{"compound": "Mn3Pt", "space_group": "Pm-3m, cubic", "system": "spins up-up-down", "method": "PBEsol", "net magnetic moment [μB/atom]": 0.30}
{"compound": "cubic HfO2 (111) on a hexagonal Na3Sb (0001) substrate", "method": "r²SCAN+rVV10 with HSE06 band edges", "valence offset (film less substrate) [eV]": -4.61, "conduction offset (film less substrate) [eV]": -0.0665}